Simulation summary

Within revPBE, NiCoPCl (space group #156) is found to have a cell volume V of 65.82 Å³ and a number of formula units Z of 1. Al₂Sc₄LaN₇ (space group #107) was studied in PBE, where its volume of the conventional unit cell (Z = 2) equals 335.8 Å³. Ni₃P₂O₈ (space group #64) was studied in r2SCAN+U, where its unit cell volume (Z = 4) equals 502.8 Å³ and its volume per atom equals 9.670 Å³. Within r2SCAN, Al₆Rh₇Cr₄₆ (space group #139) is found to have a unit cell volume (118 atoms) of 1545 Å³ and a volume per atom of 13.09 Å³. CdNa₂GeSe₃Te (space group #8) was studied in r2SCAN, where its cell volume V (Z = 2) equals 453.3 Å³. Within r2SCAN+rVV10, ordered Ba₀.₅Sr₀.₅TiO₃ (space group #8) is found to have a unit cell volume (40 atoms) of 493.2 Å³. CuRbSb₂Cl₈ (space group #2) was studied in r2SCAN+rVV10, where its unit cell volume equals 350.3 Å³ and its number of formula units Z equals 1. ZnAuBa₂ (space group #160) was studied in r2SCAN+rVV10, where its cell volume V (hexagonal axes, 12 atoms) equals 465.8 Å³ and its volume per atom equals 38.82 Å³. CdHg₃Se₄ (space group #31) was studied in r2SCAN, where its unit-cell volume equals 470.6 Å³ and its number of formula units Z equals 2. Within MACE-MPA-0 (machine-learned potential), full-Heusler PbPd₂Dy is found to have a volume of the unit cell (Z = 4) of 329.5 Å³. Within MACE-MPA-0 (machine-learned potential), Al₅Ga₅C₆P₂ (space group #156) is found to have a conventional cell volume of 246.8 Å³ and a number of formula units Z of 1. Within r2SCAN, ordered Sr₀.₅Ca₀.₅FeO₃ (space group #31) is found to have a volume of the conventional unit cell of 218.2 Å³ and a number of atoms in the cell of 20. RhRbO₂ (space group #166) was studied in SevenNet-0 (machine-learned potential), where its volume of the conventional unit cell (hexagonal axes, Z = 3) equals 172.3 Å³. SnVFe₂ (space group #225) was studied in r2SCAN0, where its unit cell volume equals 244.0 Å³ and its number of atoms in the cell equals 16. Within PET-MAD-S 1.6 (machine-learned potential), CuTaTiC (space group #160) is found to have a unit cell volume (hexagonal axes, 12 atoms) of 157.5 Å³. Ga₅Co₂Hf₄ (space group #10) was studied in r2SCAN, where its conventional cell volume (Z = 1) equals 184.7 Å³.